Calculated properties

compound & symmetry & method & computed Eg [eV] \\
\hline
Sc3NiGa2Al3 & P-62m & WC & 0.00 \\